Simulation summary

Crystal; Symmetry; Functional; Result
tetragonal MoB; -; r2SCAN+D3(BJ); "unit cell volume (16 atoms) 162.8 Å³; volume per atom 10.17 Å³"
PdCuSb2; P-3m1; r2SCAN+SOC; cell volume (Z = 1) 80.30 Å³
RhPt2Cu; Pmmm; HSE06 hybrid DFT; "cell volume (4 atoms) 56.03 Å³; volume per atom 14.01 Å³"
Zr2ZnAgIn2; P-6m2; r2SCAN+SOC; unit-cell volume (6 atoms) 120.1 Å³
Ag4TiTe4; I-42m; PET-OMat-S (machine-learned potential); "unit cell volume 541.3 Å³; number of formula units Z 2; volume per atom 30.07 Å³"
Nb4S3Se4Te; Cm; rev-vdW-DF2; "unit-cell volume (24 atoms) 523.4 Å³; volume per atom 21.81 Å³"
CsCaH3; Pm-3m; DFT (PBEsol); "volume of the unit cell 93.25 Å³; number of atoms in the cell 5"
KSiF5·H2O; Cm; r2SCAN+rVV10; "unit cell volume (Z = 2) 215.8 Å³; volume per atom 10.79 Å³"